Simulation summary

## wurtzite aluminum nitride in P63mc
WC results
unit cell volume: 42.03 Å³
number of atoms in the cell: 4

## YNiO3 in Pnma
CHGNet 0.3.0 (machine-learned potential) results
unit cell volume (Z = 4): 221.5 Å³

## Y4BaSi3O13 in P63
r2SCAN results
unit cell volume: 538.0 Å³
number of atoms in the cell: 42

## FeGa2S4 in P-3m1
rev-vdW-DF2 results
unit cell volume (Z = 1): 139.0 Å³